- Cu$_{2}$Mn(PO$_{4}$)$_{2}$ (space group P1): r2SCAN+U mean spins with what they induce (Mn) 5 μB
- ErCoSi (space group Pnma): DFT (r2SCAN) nearest neighbours (Co–Si) 2.38 Å, nearest neighbours (Er–Co) 2.80 Å